{"formula": "TaSb3O8", "sg": "No. 7", "xc": "r2SCAN meta-GGA", "highest polar LO phonon frequency [cm⁻¹]": 883}
{"formula": "Ni5GaAs", "sg": "No. 123", "xc": "DFT (PBEsol)", "N(E) within ~0.2 eV of EF [states/eV per atom]": 0.216}
{"formula": "D019 Mn3Ga", "sg": "No. 194", "case": "point defect Fe_Ga, 1 out of 6", "xc": "HSE06 hybrid DFT", "remark": "not the ground state", "N(E) within ~0.4 eV of EF [states/eV per atom]": 0.359, "spin polarization near the Fermi level [%]": -26.33, "net spin magnetic moment per cell [μB]": 74.76, "largest single-site spin moment (m_max) [μB]": 4.119}
{"formula": "Nd4Si2O7Se3", "sg": "I41/amd", "xc": "r2SCAN meta-GGA", "ρ [g/cm³]": 6.13, "energy relative to the most stable decomposition products [meV per atom]": -3}
{"formula": "Fm-3m ZrO2(111) with a R-3m Ba3P2O8(0001) overlayer", "xc": "r2SCAN+rVV10", "separation work [J m-2]": 0.325, "minimum interfacial distance [angstrom]": 2.83, "interface dipole barrier [eV]": -0.317}
{"formula": "La2Pt3Zn4In", "sg": "No. 115", "xc": "r2SCAN meta-GGA", "energy width ΔE of the hyperbolic window [eV]": 0.00, "mean interband ε″ (800–2500 nm)": 38}
{"formula": "SrMg2PtZn", "sg": "No. 107", "xc": "PET-OMat-S (machine-learned potential)", "second-order elastic constant C44 [GPa]": 23.85, "isotropic Poisson ratio (VRH)": 0.313, "polycrystalline longitudinal elastic wave velocity vl [km s⁻¹]": 3.576, "transverse elastic wave velocity in the polycrystal [km s⁻¹]": 1.867, "Debye temperature (elastic) [K]": 217.9}
{"formula": "K3InP2", "sg": "No. 72", "case": "at T = 300 K", "xc": "r2SCAN+rVV10", "phonon frequency below which 50% of the heat is carried [cm⁻¹]": 32, "phonon frequency below which 90% of the heat is carried [cm⁻¹]": 122}